Task: estimate the r2SCAN+SOC result for orthorhombic ZnPd₂PtO₆ (space group Cmmm, no. 65) (remark: The undoped crystal's own electrons and holes change the coefficient by 10 μV/K or more up to 10²⁰ per cm³ at 300 K, up to 10²¹ at 600 K and up to 10²¹ at 900 K, and the second set's often at heavier doping and lower temperature too. Those values hang on the overlap, and on giving electrons and holes the same relaxation time. r2SCAN can close a real gap).
Answer: undoped Seebeck coefficient (300 K) 77 μV/K, undoped Seebeck coefficient (600 K) 77 μV/K and undoped Seebeck coefficient (900 K) 69 μV/K